Computed values

| compound | symmetry | system | method | remark | result |
|---|---|---|---|---|---|
| CsLiBrCl | P4/nmm | - | r²SCAN+rVV10 | - | volumetric mass density 3.49 g/cm^3; decomposition energy (negative if stable) 43 meV atom⁻¹; atomization energy per atom 3.35 eV atom⁻¹ |
| InGaAlN3 | P3m1 | -0.75% biaxial strain in the (0001) plane | DFT-PBEsol | - | E_strained − E_unstrained 1.585 meV atom⁻¹; mean in-plane stress σ_∥ (positive = tensile) -2.620 GPa |
| cubic CsSnBr3 | Pm-3m | - | r²SCAN+rVV10 with independent particles and HSE06's gap, where absorption reaches 1 per μm | - | photon energy at which the absorption coefficient reaches 1 μm⁻¹ 0.72 eV |
| HfW2S3Se3 | - | 2D sheet | DFT-PBE | - | computed direct band gap 0.567 eV |
| vacancy-ordered double perovskite Cs2PtCl6 | - | - | DFT-r2SCAN | - | ν (Hill average) 0.262; longitudinal wave speed c_L in a polycrystal 2.346 km s⁻¹; S-wave velocity of the polycrystalline material 1.331 km s⁻¹; Debye temperature from elastic constants 141.1 K |
| CsLiTeO3 | R3m | - | G₀W₀@r²SCAN (with r²SCAN's spin-orbit coupling added) | - | computed lowest direct G₀W₀ quasiparticle gap including SOC 6.12 eV; computed ΔE_g (direct minus fundamental, SOC-corrected G0W0) 0.00 eV |
| InNbO4 | P2/c | - | DFT-PBE | - | net magnetic moment μ 0.00 μ_B/atom |
| Al2PbAs2S | P6_3mc | - | DFT-r2SCAN | - | volumetric mass density 5.04 g/cm^3; atomization energy per atom 3.73 eV atom⁻¹ |
| NaSmB4O8 | P21212 | - | r²SCAN+rVV10 | 4f levels left out | computed minimum direct band gap 6.13 eV |
| Li3PdHF2 | P-6m2 | - | DFT-r2SCAN | - | heat of formation -1.87 eV atom⁻¹ |
| antifluorite Na2Te | - | +1.6% uniaxial strain along [110] | HSE06@PBE | - | computed direct band gap 2.793 eV |
| ZnCu | P6_3/mmc | - | rev-vdW-DF2 | doubtful | average v_F 9.973 10⁵ m/s |
| ScP3O9 | R32 | - | DFT-r2SCAN | - | heat of formation -2.63 eV atom⁻¹ |
| LaPd2Si | Pnma | - | DFT-r2SCAN | - | volumetric mass density 8.21 g/cm^3; decomposition energy (negative if stable) 17 meV atom⁻¹; atomization energy per atom 5.14 eV atom⁻¹; electronic DOS g(E_F) 0.39 per eV per atom |
| Ba2HgO3 | Pnma | - | DFT-r2SCAN | - | mean atomic volume 19.4 Å³/atom |
| Li6CuSi2 | P3m1 | - | DFT-PBE | - | mean atomic volume 13.6 Å³/atom |